Calculated properties

BaNpCl6 [R-3] | r2SCAN+rVV10 | site moments (Np) 2.86 μB
Mn3Pt [P63/mmc] | DFT-r2SCAN | formation energy -0.46 eV/atom
Ta<sub>4</sub>W<sub>3</sub>Fe [Pmmm, no. 47] | DFT-r2SCAN | shear modulus 99.2 GPa | Young's modulus 262 GPa | Poisson ratio 0.32 | density 17 g/cm³ | hydrostatic bulk modulus 241 GPa | universal anisotropy index 0.10
TaNbW<sub>2</sub> [Fm-3m, no. 225] | PET-OMAD-S (machine-learned potential) | shear modulus (Hill average) 59.96 GPa | Young's modulus (Hill average) 165.2 GPa | elastic constant C11 305.8 GPa | elastic constant C12 183.9 GPa | elastic constant C44 59.30 GPa | Poisson's ratio (Hill average) 0.377
LaYO<sub>2</sub>Te [I4mm, no. 107] | r2SCAN with spin–orbit coupling | undoped conductivity over relaxation time (a, 900 K) 0.00022 ×10¹⁸ per Ω m s | undoped conductivity over relaxation time (c, 900 K) 1.7e-05 ×10¹⁸ per Ω m s
Cu<sub>2</sub>FeSnS<sub>4</sub> [P-42m, no. 111] | DFT-r2SCAN | elastic constant (C11) 103 GPa | elastic constant (C12) 68.1 GPa | elastic constant (C13) 62.9 GPa | elastic constant (C33) 98.3 GPa | elastic constant (C44) 40.1 GPa | elastic constant (C66) 46.0 GPa
Mg3Se2S [Cc], Se vacancy, site 4a at 0.38 0.08 0.13 | DD-RSH-CAM (remark: further charges may be stable) | transition level above valence band (+2/0) 2.81 eV | transition level below conduction band (+2/0) 2.00 eV | transition level above valence band (0/-1) 4.52 eV | transition level below conduction band (0/-1) 0.28 eV
CuAu4Si [P-1] | DFT-r2SCAN | elastic constant (C45) -3.9 GPa | elastic constant (C46) 1.1 GPa | elastic constant (C56) -7.1 GPa
fluorite-type AuGa<sub>2</sub>(1 1 1) surface | DFT-r2SCAN | surface energy 0.75 J/m2
C<sub>22</sub>H<sub>17</sub>N [C2, no. 5], at 3 gigapascals | non-SCC DFTB+LJ (tight binding) | calculated smallest direct gap 3.535 eV
InSiTe<sub>3</sub>(10-11) surface [P-31m, no. 162], outermost layer Te, subsurface In, from the bulk band edges | DFT-HSE06 | surface electron affinity 4.61 eV
ZrTi<sub>2</sub>Ga<sub>2</sub> [P4/mbm, no. 127] | DFT-r2SCAN (remark: The state that began with all its spins parallel has lost its moments, and lies 24 meV per spin above this order in r2SCAN, which is far less than parallel spins do in the model. So its spins don't follow the model, and none of these values can be relied on) | Curie Weiss temperature -170 K